crystal & space group & system & functional & remark & result \\
\hline
ordered Ba$_{0.5}$Sr$_{0.5}$S & R3m & - & r2SCAN+rVV10 & - & hull distance 85 meV atom⁻¹; energy of cohesion 4.97 eV/atom; density 4.04 g/cm³ \\
Fe-Pd compound FePd$_8$ & I4/mmm & - & r2SCAN+SOC & - & magnetic hardness parameter √(K/(μ₀M_s²)) 0.90; theoretical (BH)_max 60 kJ/m³; spin magnetization 0.55 T \\
Ni-Pt-Zn compound Ni$_2$PtZn$_4$ & I4/mmm & - & r²SCAN & - & shear elastic modulus 56.7 GPa; Young's modulus of elasticity 151 GPa; Poisson's ratio 0.33; density 9.77 g/cm³; bulk modulus 149 GPa; universal elastic anisotropy index 2.7 \\
BaEu$_2$ZnO$_5$ (barium europium zinc oxide) & Pnma & - & r²SCAN & - & square root of the per-axis mean-square displacement (MSD) of Ba at 298 K 0.095 Å; square root of the per-axis mean-square displacement (MSD) of Eu at 298 K 0.066 Å; square root of the per-axis mean-square displacement (MSD) of Zn at 298 K 0.076 Å; square root of the per-axis mean-square displacement (MSD) of O at 298 K 0.095 Å \\
amorphous HfSiAlO$_x$N$_y$ (Hf:Si:Al = 56:38:6, O:N = 57:43) & - & - & r2SCAN+rVV10 & a learned potential made the glass & density 7.069 g/cm³; Young's modulus of elasticity 159.895 GPa; average number of nearest neighbors per cation 5.129; mean bond length 1.991 Å; energy of formation from the elements -2.507 eV/atom \\
W-Cu-Ga-Al compound W$_2$CuGa$_4$Al & P$\bar{4}$m2 & gap: HSE06, wavelength: 365, period: 100, width: 30, height: 150 & r2SCAN, with independent particles & - & real part of the film's complex refractive index at 365 nm 4.05; 365 nm k value of the film 2.65 \\
Sr-Ni-Ir compound SrNiIr & Imma & - & r²SCAN & - & bulk elastic modulus 120 GPa \\
Cs2Ce(BO3)2 & R-3m & - & r²SCAN & - & B–O nearest-neighbor distance 1.38 Å; Ce–O nearest-neighbor distance 2.26 Å; Cs–O nearest-neighbor distance 3.05 Å \\
ordered RbIn$_{0.5}$Al$_{0.5}$Se$_2$ & Fddd & - & r2SCAN+rVV10 & - & hull distance 72 meV atom⁻¹; energy of cohesion 3.52 eV/atom; density 3.98 g/cm³ \\
C14H10N6S4Zn & P21212 & self-trapped electron & r2SCAN+rVV10 & the carrier may be free & trapping energy E$_{trap}$ 0.39 eV; hopping barrier 0.39 eV \\
La-Cu-Be compound LaCu$_{12}$Be & Fm$\bar{3}$c & - & r²SCAN & - & interband contribution to ε$_2$ at 3 eV 12; interband contribution to ε$_2$ at 5 eV 4.6 \\
Zn(C$_2$NF$_3$)$_2$(AsF$_6$)$_2$ & P2$_1$/c & - & r2SCAN+rVV10 & without LO-TO splitting & highest optical phonon frequency at Γ 2413 cm-1 \\
Zr$_3$Se (zirconium selenide) & Cmcm & - & r²SCAN & - & θ$_D$^el 338.1 K \\
C13H12F3N5 & P-1 & - & r2SCAN+rVV10 & - & m$_h$* at 18° from [1$\bar{1}$$\bar{1}$] 0.81 m0; effective hole mass at 20 degrees from the direction perpendicular to the a–c plane 4.3 m0 \\
Ba$_2$PCl(0001) (R$\bar{3}$m)/BaAgSb(0001) (P6$_3$/mmc), lattice match 3 & - & - & r2SCAN+rVV10 with HSE06 band edges & - & E$_v$(Ba$_2$PCl) - E$_v$(BaAgSb) -2.03 eV; E$_c$(Ba$_2$PCl) - E$_c$(BaAgSb) -0.572 eV \\
amorphous O$_{0.75}$W$_{0.25}$ & - & interstitial O (O$_{i}$), mean over sites & HSE06 & this method failed its lab check; a learned potential made the glass & ε(0/1+) − E$_v$ 2.06 eV; E$_c$ − ε(0/1+) 1.70 eV; ε(2-/1-) − E$_v$ 1.48 eV; E$_c$ − ε(2-/1-) 2.28 eV; ε(1-/1+) − E$_v$ 2.35 eV; E$_c$ − ε(1-/1+) 1.42 eV \\
RbVCl$_6$ (rubidium vanadium chloride) & C2/m & - & GGA-PBEsol & - & m$_e$* 1.86 m0 \\
Ca$_4$MnF$_{10}$ (calcium manganese fluoride) & R$\bar{3}$m & - & r2SCAN+U and HSE06 & - & highest polar LO phonon frequency 480 cm-1 \\
BeZn$_4$S$_3$Te$_2$ & R3m & Ag on the Zn site (Ag$_{Zn}$) (site 3 of 4), 25% Ag & r²SCAN & doubtful & total spin magnetic moment of the cell 0.347 μB; maximum atom-resolved spin moment 0.179 μB \\
Hf-Ti-Rh compound Hf$_2$TiRh & P4/mmm & - & r²SCAN & - & unscreened Drude plasma energy 3.53 eV; smallest eigenvalue of the unscreened plasma frequency tensor 3.13 eV; energy of the lowest-lying plasmon 12.37 eV; −ε′/ε″ (633 nm) 0.17; solar-weighted absorptance of an optically thick sample 43 %; T$_{vis}$ of a 10 nm film 23 % \\
La-Ag-Zn compound La$_3$AgZn & Cmcm & - & r²SCAN & - & 44 component of the elastic stiffness tensor in Voigt notation 27.4 GPa; 55 component of the elastic stiffness tensor in Voigt notation 15.3 GPa; 66 component of the elastic stiffness tensor in Voigt notation 27.6 GPa \\
calcite-type FeBO3 & R-3c & at 300 K & r2SCAN+U & - & lattice component of thermal conductivity (κ$_l$) 17 W/(m·K); κ$_L$ (isotopically pure) 17 W/(m·K); lattice thermal conductivity κ$_L$ for 100 nm grains 11 W/(m·K); phonon thermal diffusivity D$_{ph}$ 5.9 mm²/s; C$_V$ 2.87 MJ/(m³ K); heat-capacity-weighted anharmonic phonon linewidth as a percentage of frequency 1.0 \\
ScFe$_2$Si$_2$ (scandium iron silicide) & Pbcm & at 600 K & r²SCAN & - & frequency below which phonons contribute 50% of κ$_L$ 112 cm-1; frequency below which phonons contribute 90% of κ$_L$ 240 cm-1 \\
InGeTe & R-3m & - & Boltzmann equation in r2SCAN+rVV10 & - & off-diagonal share of the lattice thermal conductivity at 300 K from r2SCAN Boltzmann transport 0.30 %; mean phonon Γ/ω (r2SCAN+vdW, 300 K) 0.6 % \\